Calculated properties

* α-arsenic(III) telluride (C2/m, monoclinic): HSE06 + SOC undoped Seebeck coefficient with scattering by density of states (300 K) -697 μV/K, undoped Seebeck coefficient with scattering by density of states (600 K) -354 μV/K, undoped Seebeck coefficient with scattering by density of states (900 K) -242 μV/K
* Ge2 Se1 Te1 (Pm, monoclinic): r2SCAN + SOC (remark: The undoped crystal's own electrons and holes change the coefficient by 10 μV/K or more up to 10¹⁸ per cm³ at 300 K, up to 10¹⁹ at 600 K and up to 10²⁰ at 900 K, and the second set's often at heavier doping and lower temperature too. Those values hang on the gap, and on giving electrons and holes the same relaxation time. r2SCAN usually makes a gap too narrow. HSE06 gives these bands a gap of 0.11 eV) undoped Seebeck coefficient with scattering by density of states (300 K) 56 μV/K, undoped Seebeck coefficient with scattering by density of states (600 K) 44 μV/K, undoped Seebeck coefficient with scattering by density of states (900 K) 24 μV/K